We ran HSE06 with spin–orbit coupling on mobile electrons in olivine-type LiInGeO4 and found that its maximum PF/τ at 600 K is 6.7 ×10¹⁰ W/(m K² s) and its maximum PF/τ at 900 K is 12 ×10¹⁰ W/(m K² s).
We ran r2SCAN on SrNiGeSi2 (I4mm) and found that its reflectance at a wavelength of 450 nm is 56 %, its reflectance at a wavelength of 550 nm is 51 %, its reflectance at a wavelength of 633 nm is 49 % and its reflectance at a wavelength of 650 nm is 49 %.
When Sr3Pd7Au2 (R-3m) is calculated with r2SCAN, the product of resistivity and electron mean free path along the least favourable axis is 29.1 ×10⁻¹⁶ Ω m².
We ran r2SCAN+rVV10 on amorphous Zr59Y21Ti20 oxide (remark: a learned potential made the glass) and found that its mass density is 5.21 g/cm3.
We ran r2SCAN on Zr5MoN6 (C2/m) and found that its interband part of Im ε(ω) at a photon energy of 0.5 eV is 6.4, its interband part of Im ε(ω) at a photon energy of 0.75 eV is 9.4, its interband part of Im ε(ω) at a photon energy of 1 eV is 36, its interband part of Im ε(ω) at a photon energy of 1.25 eV is 56, its interband part of Im ε(ω) at a photon energy of 1.5 eV is 42 and its interband part of Im ε(ω) at a photon energy of 2 eV is 16.
We ran r2SCAN on double perovskite barium zinc tungstate and found that its energy above hull (E_hull) is 0.0 meV per atom, its cohesive energy is 5.76 eV per atom, its ρ is 7.67 g/cm3 and its ΔHf (incl. SOC) is -2.699 eV per atom.
When GeSn2 (P3m1) (+4.5% strain along the [0001] axis, no transverse cell relaxation) is calculated with PBEsol, the frequency of the lowest Γ-point optical mode (negative values denote imaginary frequencies) is 24.94 cm⁻¹.
We ran r2SCAN on Ba4ZnN (I4_1/a) and found that its heat of formation is -0.30 eV per atom.
When HfAuGa (P-6m2) is calculated with r2SCAN (remark: metallic, and in good metals electrons carry most of the heat), the Wiedemann–Franz estimate of κe at T = 300 K is 14 W/m·K, the B/G ratio is 2.06, the longitudinal sound velocity is 4.20 km/s, the shear wave velocity is 2.28 km/s, the average acoustic velocity is 2.54 km/s, the θD is 288 K and the κ_min is 0.71 W/m·K.
We ran PBE0 on N on O's site next to Si on Hf's site in HfO2 (Pca21) (remark: some electrons of N_O–Si_Hf(-3) may be the host's own) and found that its Eb for N_O′ + Si_Hf′′ → (N_O-Si_Hf)′′′ (energy released on pairing) is -0.34 eV.
We ran HSE06 on CaPAsO6 (P312) and found that its V/N is 10.8 Å3/atom.
We ran r2SCAN on BaSrAuIn (Amm2) (remark: metallic, and in good metals electrons carry most of the heat) and found that its B/G ratio is 2.45, its longitudinal sound velocity is 2.50 km/s, its shear wave velocity is 1.29 km/s, its average acoustic velocity is 1.44 km/s, its θD is 130 K and its κ_min is 0.26 W/m·K.
We ran MS2 on Na3LiAl4C4 (P-6m2) and found that its V/N is 14.8 Å3/atom.
When Cs3Sr2US6 (C2/m) is calculated with r2SCAN+rVV10 shifted to the HSE06 gap, the n(0) is 2.05, the ion-clamped dielectric constant is 4.19, the optical constant n at 589 nm is 2.13, the birefringence Δn at long wavelengths is 0.022, the birefringence Δn at 589 nm is 0.029 and the Abbe's number is 17.
We ran r2SCAN+rVV10 on BeCdSn2As4 (I-42m) and found that its electron density-of-states effective mass is 0.24 m_e, its NC (300 K) is 2.9e+18 cm⁻³, its spacing of the two lowest CBs is 1.07 eV, its effective hole mass is 0.39 m_e, its hole density-of-states effective mass is 0.80 m_e and its 300 K effective density of valence-band states NV is 1.8e+19 cm⁻³.
When CuZn3InS5 (C222_1) is calculated with r2SCAN, the bulk modulus K is 77 GPa.
We ran r2SCAN on Cs2SnF6 (P-3m1) and found that its r.m.s. amplitude of thermal vibration of Cs along the c-axis at T = 298 K is 0.152 Å, its 298 K rms displacement ⟨u_⊥c²⟩^(1/2) of cesium atoms is 0.137 Å, its r.m.s. amplitude of thermal vibration of Sn along the c-axis at T = 298 K is 0.126 Å, its 298 K rms displacement ⟨u_⊥c²⟩^(1/2) of tin atoms is 0.113 Å, its r.m.s. amplitude of thermal vibration of F along the c-axis at T = 298 K is 0.170 Å and its 298 K rms displacement ⟨u_⊥c²⟩^(1/2) of fluorine atoms is 0.159 Å.
We ran r2SCAN on a BaLa4Cu4FeO13(100) slab (P4/m) (top layer a half-occupied layer of Ba, then CuO) and found that its scalar surface stress ½ Tr f (positive if tensile) is 2.1 N/m.
When Rb3Sb2Br9 (P2_1/c) is calculated with r2SCAN+rVV10, the rubidium 4p occupation number per atom is 6.0, the barycentre of the filled part of the Rb 4p band referenced to the valence band edge Ev is -10.20 eV, the antimony 5s occupation number per atom is 1.9, the barycentre of the filled part of the Sb 5s band referenced to the valence band edge Ev is -7.85 eV, the antimony 5p occupation number per atom is 2.2 and the bromine 4p occupation number per atom is 5.5.
When CsMo3Br3Cl4 (P-31c) is calculated with r2SCAN+U and r2SCAN+U+rVV10, the ion-clamped dielectric constant is 3.91, the optical index n is 1.98, the birefringence is 0.013, the optical reflectivity at photon energies below Eg is 0.108, the electronic polarizability is 37.5 Å³ per formula unit and the highest polar LO phonon frequency is 363 cm⁻¹.
We ran r2SCAN on Ca3CoC4 (C2/m) and found that its mean atoms-in-molecules (AIM) charge on Ca is 1.42 e, its mean atoms-in-molecules (AIM) charge on Co is -0.31 e and its mean atoms-in-molecules (AIM) charge on C is -0.99 e.
We ran r2SCAN on Ra2BaLaPd4 (Pmm2) and found that its G is 14 GPa and its E-modulus is 37 GPa.
When BiCuSnTe3 (P21/m) is calculated with r2SCAN+rVV10, the occupied Sn 5s band centre relative to EF is -6.63 eV, the tin 5p occupation number per atom is 2.0, the tellurium 5s occupation number per atom is 1.8, the occupied Te 5s band centre relative to EF is -11.54 eV, the tellurium 5p occupation number per atom is 4.4 and the occupied Te 5p band centre relative to EF is -3.06 eV.
When ZrCuSiAs (P4/nmm) is calculated with r2SCAN, the Drude plasma energy is 3.3 eV, the ⟨v_F²⟩^(1/2) is 0.68 ×10⁶ m/s, the ħω_ln is 26 meV, the ħω̄_2 is 29 meV, the product λ⟨ω²⟩ of electron-phonon coupling strength and mean-square phonon energy is 150 meV² and the λ-weighted median phonon energy is 29 meV.
When Fr2MgSe2 (Ibam) is calculated with r2SCAN+rVV10, the electric field gradient (EFG) Vzz at francium nuclei is -10.3 ×10²¹ V/m², the EFG asymmetry parameter η at the Fr site is 0.39, the electric field gradient (EFG) Vzz at magnesium nuclei is -0.71 ×10²¹ V/m², the EFG asymmetry parameter η at the Mg site is 0.11, the magnitude of the Mg quadrupole coupling constant is 3.42 MHz and the highest ν_NQR(Mg) is 1.02 MHz.
We ran r2SCAN on a substitutional Ni impurity at the Cu site in Au5CuBi (P4/mmm) (1/4 substitution) and found that its ΔE_sub is 0.51 eV.
We ran r2SCAN with spin–orbit coupling on holmium tritelluride (HoTe3) (Cmcm) (remark: The undoped crystal's own electrons and holes change the coefficient by 10 μV/K or more up to 10²¹ per cm³ at 300 K, up to 10²¹ at 600 K and up to 10²¹ at 900 K, and the second set's often at heavier doping and lower temperature too. Those values, of which some even have their sign reversed, hang on the overlap, and on giving electrons and holes the same relaxation time. r2SCAN can close a real gap) and found that its intrinsic electron or hole concentration at 300 K is 4.5e+21 cm⁻³, its intrinsic electron or hole concentration at 600 K is 4.5e+21 cm⁻³ and its intrinsic electron or hole concentration at 900 K is 4.5e+21 cm⁻³.
When CeAgOS (P4/nmm) is calculated with MACE-MPA-0 (machine-learned potential), the heat of formation is -1.97 eV per atom.
We ran r2SCAN on MgCdS2 (R3m) and found that its V/N is 24.0 Å3/atom.
We ran r2SCAN on V4Mn3Co (Pmmm) and found that its real part of the relative permittivity at 633 nm is 6.0 and its imaginary permittivity ε″ at 633 nm is 23.
We ran r2SCAN+rVV10 on Sr3Si2P4 (C2/c) and found that its electron mass parallel to the b-axis is 0.24 m_e, its effective mass mn* for electrons 7° away from the a axis is 0.38 m_e and its effective electron mass at 7° to the ab-plane normal is 2.5 m_e.
We ran r2SCAN on ScMg3Pt4 (Pmma) and found that its interband part of Im ε(ω) at a photon energy of 3 eV is 8.6 and its interband part of Im ε(ω) at a photon energy of 5 eV is 7.0.